First-principles data

DFT-PBE gives orthorhombic Ta<sub>2</sub>VC<sub>3</sub> in Immm a volume of the conventional unit cell of 127.3 Å³ and a number of atoms in the cell of 12.

DFT-PBEsol predicts that LaHfNO2 in I212121 has a unit-cell volume of 273.6 Å³, a number of atoms in the cell of 20 and a volume per atom of 13.68 Å³.

SevenNet-0 (machine-learned potential) gives orthorhombic Ni<sub>2</sub>In<sub>3</sub>Bi in Fmm2 a unit-cell volume (24 atoms) of 478.1 Å³ and a volume per atom of 19.92 Å³.

DFT-PBEsol gives tetragonal CsNaS in P4<sub>2</sub>/mmc a unit-cell volume of 212.8 Å³ and a number of atoms in the cell of 6.

DFT-PBE gives Ag2InGaO4 in P-6m2 a unit cell volume (16 atoms) of 222.2 Å³.

DFT-PBE predicts that tetragonal IrPd<sub>2</sub>NiGe<sub>2</sub> in P-4m2 has a conventional cell volume of 89.31 Å³ and a number of formula units Z of 1.

DFT-PBEsol predicts that monoclinic SnZn<sub>4</sub>Te<sub>2</sub>Se<sub>3</sub> in Cm has a volume of the conventional unit cell (Z = 2) of 523.2 Å³.

DFT-PBEsol predicts that rhombohedral InGaF<sub>6</sub> in R-3 has a unit cell volume (hexagonal axes) of 319.4 Å³, a number of atoms in the cell of 24 and a volume per atom of 13.31 Å³.

PET-OMat-S (machine-learned potential) predicts that monoclinic Mg<sub>2</sub>Hg<sub>2</sub>Pb<sub>3</sub>GeAs<sub>8</sub> in C2 has a volume of the unit cell (32 atoms) of 947.4 Å³ and a volume per atom of 29.61 Å³.

DFT-r2SCAN predicts that tetragonal CsOsIrP<sub>2</sub> in I-4m2 has a conventional cell volume of 228.0 Å³, a number of atoms in the cell of 10 and a volume per atom of 22.80 Å³.

DFT-r2SCAN predicts that trigonal PbSi<sub>5</sub>Ge<sub>6</sub> in P3m1 has a unit cell volume of 272.9 Å³ and a number of atoms in the cell of 12.

DFT-r2SCAN gives hexagonal KCaScF<sub>6</sub> in P-6 a cell volume of 109.7 Å³ and a number of atoms in the cell of 9.

GAM predicts that orthorhombic In<sub>3</sub>GaAsPSb<sub>2</sub> in Amm2 has a cell volume (16 atoms) of 508.2 Å³ and a volume per atom of 31.76 Å³.

r2SCAN+rVV10 gives orthorhombic TbInZrS<sub>5</sub> in Pnma a volume of the unit cell (32 atoms) of 770.2 Å³.

r2SCAN+rVV10 predicts that monoclinic Bi<sub>2</sub>HgS<sub>4</sub> in C2/m has a volume of the conventional unit cell of 400.0 Å³ and a number of formula units Z of 2.

r2SCAN+rVV10 gives chalcopyrite CdGeAs2 in I-42d a cell volume (Z = 4) of 398.7 Å³.

Stillinger-Weber (force field) gives trigonal Cd<sub>3</sub>ZnS<sub>3</sub>Se in P3m1 a unit-cell volume of 192.6 Å³ and a number of formula units Z of 1.

PET-OMAD-S (machine-learned potential) predicts that Pd3Hf in Pm-3m has a cell volume (Z = 1) of 61.86 Å³ and a volume per atom of 15.47 Å³.

BEEF-vdW predicts that Zn8AgAu in P2/m has a unit cell volume (10 atoms) of 164.7 Å³.

r2SCAN+D4 predicts that tetragonal F$_{2}$I$_{2}$Ti in I4/mmm has a cell volume V (10 atoms) of 258.4 Å³ and a volume per atom of 25.84 Å³.

DFT-HSE06 predicts that trigonal Ti<sub>2</sub>CN<sub>4</sub> in P-3m1 has a volume of the unit cell (7 atoms) of 72.69 Å³ and a volume per atom of 10.38 Å³.

DFT-PBEsol gives trigonal CsSn<sub>2</sub> in P-3m1 a cell volume V (3 atoms) of 121.3 Å³.

r2SCAN+U predicts that orthorhombic Rb<sub>2</sub>CrCl<sub>4</sub> in Cmce has a unit cell volume of 829.1 Å³, a number of atoms in the cell of 28 and a volume per atom of 29.61 Å³.

DFT-PBEsol predicts that AlSb in F-43m has a unit cell volume of 233.4 Å³ and a number of atoms in the cell of 8.

r2SCAN+rVV10 predicts that tetragonal Mg(ClO<sub>2</sub>)<sub>2</sub>·6H<sub>2</sub>O in P4<sub>2</sub>/nmc has a unit cell volume of 528.5 Å³ and a number of formula units Z of 2.

DFT-HSE06 gives rhombohedral B<sub>18</sub>O<sub>21</sub>N<sub>4</sub> in R32 a conventional cell volume (hexagonal axes) of 5552 Å³ and a number of formula units Z of 3.

DFT-r2SCAN gives Sr2IrAl in R3m a conventional cell volume (hexagonal axes, Z = 3) of 398.2 Å³ and a volume per atom of 33.18 Å³.

DFT-PBEsol predicts that rhombohedral In<sub>5</sub>P<sub>3</sub>As<sub>2</sub> in R3m has a unit cell volume (hexagonal axes) of 793.4 Å³ and a number of atoms in the cell of 30.

r2SCAN+rVV10 predicts that trigonal MgPt<sub>2</sub>Sn<sub>2</sub> in P-3m1 has a unit cell volume (Z = 1) of 98.45 Å³ and a volume per atom of 19.69 Å³.

DFT-PBEsol predicts that cubic W<sub>3</sub>Pb in Pm-3n has a cell volume V (8 atoms) of 136.6 Å³.

DFT-r2SCAN predicts that orthorhombic Ba<sub>2</sub>ScOsO<sub>6</sub> in Cmcm has a conventional cell volume (Z = 4) of 548.0 Å³.

DFT-PBE predicts that NaB2F7 in Pnn2 has a unit cell volume of 368.8 Å³ and a number of atoms in the cell of 20.